Computed values

cubic UCaBa2O6 (Fm-3m); HSE06 hybrid DFT; HSE06 band gap 4.16 eV
monoclinic BiLi5O5 (C2/m); r2SCAN meta-GGA; theoretical bandgap energy 2.1 eV
monoclinic ordered GeAs0.5P0.5 (Cm), two-dimensional crystal, 1L; PET-OMAD-S+D3(BJ) (machine-learned potential); cleaving energy 0.7 J m⁻²
orthorhombic TaTi2B (Cmcm); a learned potential, which relaxed it where DFT didn't; MLIP-optimized volume 14.42 Å3/atom; energy of formation from structural optimisation using only a machine-learning force field -0.356 eV atom⁻¹; MLIP E_hull (MLIP-relaxed structure) 87 meV/atom
tetragonal MgB2O7H6 (P42/n); r2SCAN+rVV10; formation energy per atom -1.9 eV atom⁻¹
fluorite-type Ga2Au; DFT (PBEsol); electron mean free path at room temperature 11.38 nm
tetragonal NaSi2BO6 (P43); DFT (PBEsol); net magnetization 0.0 μB/atom
rhombohedral WLa6O12 (R-3); r2SCAN meta-GGA; formation energy per atom -3.5 eV atom⁻¹ [experiment: WLa6O12 (phase not stated): formation enthalpy = -6412 kJ/mol]
Nb2SC MAX phase (P63/mmc), neutral interstitial carbon, 32-site supercell, all Δμ = 0 relative to the elemental phases; MACE-MPA-0 (machine-learned potential); E_form 2.9 eV
triclinic MnKHP3O10 (P-1); r2SCAN+U (remark: the magnetic order is undecided); largest atom-resolved magnetic moment 3.39 μ_B; saturation magnetization 0.00 T; energy of the lowest non-ferromagnetic order relative to the ferromagnetic state 0.0 meV per magnetic atom
rhombohedral NdNaS2 (R-3m); r2SCAN meta-GGA; formation energy per atom -2.1 eV atom⁻¹
rhombohedral BCAO (R-3); r2SCAN meta-GGA (remark: the magnetic order is undecided); net magnetization 0.5 μB/atom